Computed values

compound; theory; hyperbolic bandwidth [eV]; C* (CIE L*C*h); lightness in CIE L*a*b* colour space; a* (CIE 1976 L*a*b*); b* (yellowness/blueness); smallest eigenvalue of the plasma frequency tensor [eV]
orthorhombic BaNi2P4; r²SCAN; 0.00; 2; 70; 1; 2; 3.10